DFT results

Formula	Space group	Theory	Result
RhPd3Sn2	#26	r2SCAN meta-GGA	volume of the unit cell (Z = 2) 198.6 Å³; volume per atom 16.55 Å³
MgCdZn3S5	#160	PET-OMat-S+D3(BJ) (machine-learned potential)	unit cell volume (hexagonal axes) 632.3 Å³; number of formula units Z 3